{"compound": "stannite-type copper manganese tin sulfide", "method": "PET-OMat-S (machine-learned potential)", "conventional cell volume [Å³]": 329.3, "number of atoms in the cell": 16, "volume per atom [Å³]": 20.58}
{"compound": "TaGe", "space_group": "I41md", "method": "PET-OMat-S (machine-learned potential)", "unit-cell volume [Å³]": 144.5, "number of formula units Z": 4}